First-principles data

Compound & Space group & Functional & Strongest infrared line [cm-1] & Strongest infrared line's intensity [km/mol] & Total infrared intensity [km/mol] & Highest polar longitudinal frequency [cm-1] \\
\hline
ZnTa2O6 (zinc tantalate) & P42/mnm, No. 136 & r2SCAN meta-GGA & 204 & 3736 & 13900 & 881 \\